DFT results

- orthorhombic aluminum fluoride oxide (AlOF) (Pnma): r²SCAN+rVV10 volume of the unit cell (Z = 4) 119.8 Å³
- monoclinic CsK3Si2As4 (Cm): r²SCAN+rVV10 volume of the unit cell 614.2 Å³, number of formula units Z 2, volume per atom 30.71 Å³
- orthorhombic perovskite barium metatitanate: PET-MAD-S 1.6 (machine-learned potential) volume of the unit cell (Z = 2) 130.1 Å³
- CaRu2P2 (I4/mmm): r2SCAN meta-GGA volume of the unit cell (Z = 2) 161.5 Å³, volume per atom 16.15 Å³